crystal  symmetry  method  lowest Γ-point phonon frequency excluding acoustic modes (imaginary reported as negative) [1/cm]  mean linear expansion coefficient α at 300 K [10⁻⁶/K]  Grüneisen parameter at 300 K  heat capacity Cp at 300 K [J/(mol K)]  298.15 K entropy [J/(mol K)]
HfPtSi  Pnma  PBEsol  77.15  7.602  2.001  68.91  94.11